Calculated properties

## ZnFeRhO₄ [Imma, orthorhombic]
derived from the RPA on the spins' coupling (on r²SCAN+U's orbitals) results
remark: too small to rank the orders
energy gain of the best antiparallel spin arrangement over parallel alignment in the random phase approximation: 2 meV per magnetic atom